Calculated properties

Q: What does rVV10 give for AgCN (R3m)?
A: The elastic constant C44 is -0.69 GPa.